compound; space group; method; result
monoclinic H2TeNF5; P21; rev-vdW-DF2; "conventional cell volume 219.3 Å³; number of formula units Z 2"
orthorhombic Pd7Se4; P21212; DFT-r2SCAN; "volume of the unit cell 386.5 Å³; number of atoms in the cell 22; volume per atom 17.57 Å³"